Calculations on MgAu5Bi (P4/mmm) with DFT (r2SCAN) yield a density of states at the Fermi level with spin-orbit coupling of 0.27 per eV per atom. With DFT (r2SCAN), we obtain for Sc6P2Te3S (C2/m) a density of states at the Fermi level with spin-orbit coupling of 0.48 per eV per atom. Calculations on CaMgAu6 (Pmm2) with DFT (r2SCAN) yield a density of states at the Fermi level with spin-orbit coupling of 0.30 per eV per atom. Calculations on LaAg4Sn (F-43m) with DFT (r2SCAN) yield a density of states at the Fermi level with spin-orbit coupling of 0.45 per eV per atom. With DFT (r2SCAN), we obtain for ThRh2Si2 (I4/mmm) a density of states at the Fermi level with spin-orbit coupling of 0.54 per eV per atom. Calculations on PdPtAgAu (R3m) with DFT (r2SCAN) yield a density of states at the Fermi level with spin-orbit coupling of 0.66 per eV per atom. Calculations on TiTa3Mn2 (P4/mmm) with DFT (r2SCAN) yield a density of states at the Fermi level with spin-orbit coupling of 0.62 per eV per atom and an E_coh (SOC) of 5.67 eV atom⁻¹. Calculations on LiYPt2Ge2 (P-3m1) with DFT (r2SCAN) yield a density of states at the Fermi level with spin-orbit coupling of 0.46 per eV per atom.